{"formula": "Ge", "case": "tin-oxygen pair (Sn(Ge)–O(i))", "xc": "HSE06", "total magnetisation (charge state 0) [μ_B]": 0}
{"formula": "monoclinic HfO2", "case": "nitrogen-nitrogen pair (N(i)–N(i))", "xc": "HSE06", "remark": "N_i–N_i(-6) can rearrange into a lower defect; N_i–N_i(-6) is lower with its parts further apart; the host may rearrange around N_i–N_i(-6); N_i–N_i(-6) may not be converged", "total magnetisation (charge state -6) [μ_B]": 0}
{"formula": "AlAs", "case": "carbon-vacancy pair (C(As)–V(Al))", "xc": "HSE06", "remark": "C_As–v_Al(0) can rearrange into a lower defect; C_As–v_Al can rearrange into a lower defect; another spin is within 0.1 eV", "total magnetisation (charge state 0) [μ_B]": 0}
{"formula": "CaF2", "sg": "Fm-3m", "case": "La on Ca's site next to interstitial F", "xc": "HSE06", "remark": "the host may rearrange around La_Ca–F_i(-2); another spin is within 0.1 eV", "total magnetisation (charge state -2) [μ_B]": 0}
{"formula": "α-Al2O3", "sg": "R-3c", "case": "La on Al's site next to interstitial Cu", "xc": "HSE06", "total magnetisation (charge state +3) [μ_B]": 2, "total magnetisation (charge state +1) [μ_B]": 0}
{"formula": "zircon-type ZrSiO4", "case": "lanthanum-nitrogen pair (La(Zr)–N(O))", "xc": "HSE06", "remark": "another spin is within 0.1 eV", "total magnetisation (charge state 0) [μ_B]": 2}
{"formula": "hexagonal BN", "case": "carbon-magnesium pair (C(N)–Mg(B))", "xc": "HSE06", "remark": "C_N–Mg_B(-2) has rearranged away from the named sites", "total magnetisation (charge state -2) [μ_B]": 0}
{"formula": "cubic Y2O3", "sg": "Ia-3", "case": "aluminum-vacancy pair (Al(Y)–V(Y))", "xc": "HSE06", "total magnetisation (charge state -3) [μ_B]": 0}
{"formula": "ZnO", "case": "sodium-sulfur pair (Na(Zn)–S(O))", "xc": "HSE06", "remark": "Na_Zn–S_O(+5) can rearrange into a lower defect; the host may rearrange around Na_Zn–S_O(+5); Na_Zn–S_O(+5) may not be converged", "total magnetisation (charge state +5) [μ_B]": 0}
{"formula": "diamond cubic Si", "sg": "Fd-3m", "case": "Pt on Si's site next to interstitial H", "xc": "HSE06", "remark": "another spin is within 0.1 eV", "total magnetisation (charge state -1) [μ_B]": 0}
{"formula": "GaAs", "case": "selenium-zinc pair (Se(As)–Zn(Ga))", "xc": "HSE06", "total magnetisation (charge state 0) [μ_B]": 0}
{"formula": "quartz (SiO2)", "sg": "P3221", "case": "arsenic-germanium pair (As(Si)–Ge(Si))", "xc": "HSE06", "total magnetisation (charge state +1) [μ_B]": 0}